DFT results

Q: What does hybrid DFT (HSE06) give for Ge on Si's site next to S on O's site in α-quartz SiO2 (P3221) (remark: the host may rearrange around Ge_Si–S_O(-2); shallow levels aren't counted)?
A: The lowest stable charge is -2 e.

Task: estimate the hybrid DFT (HSE06) result for C(O)–Zr(In) in c-In2O3 (remark: shallow levels aren't counted).
Answer: lowest stable charge 0 e